Calculated properties

cadmium germanium nitride [Pna21] / r2SCAN meta-GGA / unit cell volume (16 atoms): 211.3 Å³
NaK3N4Br2 [Cm] / GGA-PBEsol / unit cell volume: 464.5 Å³ / number of atoms in the cell: 20 / volume per atom: 23.22 Å³
CaNb3O6 (calcium niobium oxide) [Immm] / r2SCAN+rVV10 / unit cell volume (40 atoms): 483.6 Å³
NaSbSe2 [C2/c] / r2SCAN+rVV10 / unit cell volume: 849.0 Å³ / number of formula units Z: 8
LaYLu4N6 (lanthanum yttrium lutetium nitride) [C2] / r2SCAN meta-GGA / unit cell volume (Z = 2): 346.0 Å³
BaSrTeSe [R3m] / HSE06+D3 / unit cell volume (hexagonal axes): 419.0 Å³ / number of atoms in the cell: 12
Li2ErYTe4 (lithium erbium yttrium telluride) [R-3m] / r2SCAN+rVV10 / unit cell volume (hexagonal axes, Z = 3): 678.2 Å³
intermetallic Pd4Pt3Au [C2/m] / r2SCAN meta-GGA / unit cell volume (16 atoms): 245.9 Å³
C4H8N10O8 [P-1] / r2SCAN+D3(BJ) / unit cell volume (Z = 1): 283.7 Å³
bismuth tellurium iodide [P3m1] / HSE06 hybrid DFT / unit cell volume (Z = 1): 123.6 Å³
potassium blue bronze (Mo10K3O30) / r2SCAN+D3 / unit cell volume (Z = 2): 1195 Å³
AlSiCN [P3m1] / optB86b-vdW / unit cell volume (Z = 1): 42.08 Å³
Na2BaS2 (sodium barium sulfide) [I4/mmm] / HSE06 hybrid DFT / unit cell volume: 246.6 Å³ / number of formula units Z: 2 / volume per atom: 24.66 Å³
HfRuAl2 [F-43m] / SCAN+rVV10 / unit cell volume: 246.1 Å³ / number of atoms in the cell: 16 / volume per atom: 15.38 Å³
SnCs2ICl5 [I4mm] / GGA-PBE / unit cell volume: 669.5 Å³ / number of atoms in the cell: 18
Ba3PtAu2As3 (barium platinum gold arsenide) [R32] / HSE06 hybrid DFT / unit cell volume (hexagonal axes, 27 atoms): 731.1 Å³
PtAu4 [Im-3m] / RPBE / unit cell volume: 232.7 Å³ / number of formula units Z: 2
Pu2SOF2 [P-4m2] / GGA-PBEsol / unit cell volume (6 atoms): 101.7 Å³
intermetallic ScCuAg [I4mm] / r2SCAN meta-GGA / unit cell volume: 100.3 Å³ / number of atoms in the cell: 6
intermetallic Ti5Fe3 [Immm] / r2SCAN meta-GGA / unit cell volume (Z = 2): 224.8 Å³
WRu3IrSi5 [P4mm] / HSE06 hybrid DFT / unit cell volume (Z = 1): 127.5 Å³
Sc2CSb [P63/mmc] / r2SCAN meta-GGA / unit cell volume (Z = 2): 144.0 Å³
In4GaP2Sb3 [R3m] / PET-OMAD-S (machine-learned potential) / unit cell volume (hexagonal axes): 884.4 Å³ / number of atoms in the cell: 30
Zn2SSe [Cm] / GGA-PBEsol / unit cell volume: 332.7 Å³ / number of formula units Z: 4
gallium(III) phosphate [C2221] / r2SCAN meta-GGA / unit cell volume (24 atoms): 335.0 Å³
BaKAsS4 [P21/m] / r2SCAN+rVV10 / unit cell volume (14 atoms): 393.8 Å³
Al2SeSBr2 [P-1] / HSE06+D3 / unit cell volume: 346.4 Å³ / number of atoms in the cell: 12
Na2CeSn3Se6 (sodium cerium tin selenide) [C2/m] / r2SCAN+rVV10 / unit cell volume (24 atoms): 637.4 Å³
LaNbF7 (lanthanum niobium fluoride) [P21] / HSE06+D3 / unit cell volume (Z = 2): 302.8 Å³
intermetallic Sc2In [P63/mmc] / GGA-PBEsol / unit cell volume: 133.8 Å³ / number of formula units Z: 2
Co3MoN4 [Pmn21] / r2SCAN meta-GGA / unit cell volume (16 atoms): 180.8 Å³
B1 hafnium(IV) carbide / PET-OMat-S (machine-learned potential) / unit cell volume: 100.2 Å³ / number of formula units Z: 4